DFT results

Formula	Symmetry	Functional	Remark	Result
Co3Si	Pmmn	r2SCAN+rVV10	-	magnetic moment 3.98 μB/formula unit
K2PuBr6	C2/m	r2SCAN+rVV10	-	total spin moment 4.00 μB per formula unit
Ba2SnH6	R-3m	DFT (r2SCAN)	-	magnetic moment 0.00 μB/formula unit
WFe5Al4	P4/mmm	DFT (r2SCAN)	-	total spin moment 0.00 μB/formula unit
Ti2PdAg	Pmm2	DFT (LDA)	doubtful	total spin moment 0.00 μB/formula unit
CdMnTe2	R3m	PBEsol+U	not the ground state	total magnetization 5.0 μB per formula unit
CaFeMnGe2	I-4m2	mBEEF	other calculations of this phase find no net moment	magnetic moment per formula unit 5.84 μB
In8SbAs7	F-43m	r2SCAN+rVV10	-	total spin moment 0.00 μB/formula unit
C14H12FeN2O6	C2/c	r2SCAN+rVV10	-	magnetic moment 0.00 μB per formula unit
K2NaAs	F-43m	DFT (r2SCAN)	-	magnetic moment 0.00 μB/formula unit
TiAu2	I4/mmm	PBEsol+SOC	-	net magnetic moment 0.31 μB per formula unit
Hg11Cd15Te20Se6	R3m	r2SCAN+rVV10	-	magnetic moment 0.00 μB/formula unit
Ba2PrNbO6	R-3	DFT (r2SCAN)	4f moments left out	total spin moment per formula unit 0.00 μB
Pt2Al3	P63/mmc	DFT (r2SCAN)	-	magnetic moment 0.00 μB/formula unit
TaOI2	C2/m	r2SCAN+D4	-	total spin moment 0.00 μB/formula unit
ZnFeP2O7	P21/c	r2SCAN+U	-	total magnetic moment per formula unit 0.00 μB